Computed values

We ran r2SCAN+rVV10 on C13H8Cl4N2 in P-1 and found that its average Bader charge of C is 0.19 e, its average Bader charge of H is 0.14 e, its average Bader charge of N is -1.35 e and its average Bader charge of Cl is -0.24 e.
When FrCuO2 in Cmcm is calculated with r2SCAN, the average Bader charge of Fr is 0.88 e, the average Bader charge of Cu is 1.21 e and the average Bader charge of O is -1.04 e.
When ZnFeO(BO3) in Pmc2_1 is calculated with r2SCAN+U, the average Bader charge of Zn is 1.41 e, the average Bader charge of Fe is 1.95 e, the average Bader charge of B is 2.41 e and the average Bader charge of O is -1.44 e.
We ran r2SCAN on Ca5Bi3O12 in P-62m and found that its average Bader charge of Ca is 1.60 e, its average Bader charge of Bi is 2.39 e and its average Bader charge of O is -1.27 e.
When Sr2Rh4Sn3 in Cmce is calculated with r2SCAN, the average Bader charge of Sr is 1.33 e, the average Bader charge of Rh is -0.85 e and the average Bader charge of Sn is 0.25 e.
When Au12In3Al in P4/mmm is calculated with r2SCAN, the average Bader charge of Au is -0.37 e, the average Bader charge of In is 0.90 e and the average Bader charge of Al is 1.69 e.
We ran r2SCAN on Rb3ThF7 in Cm and found that its average Bader charge of Rb is 0.91 e, its average Bader charge of Th is 2.98 e and its average Bader charge of F is -0.82 e.
When BaAgAuIn in R3m is calculated with r2SCAN, the average Bader charge of Ba is 1.31 e, the average Bader charge of Ag is -0.46 e, the average Bader charge of Au is -1.02 e and the average Bader charge of In is 0.17 e.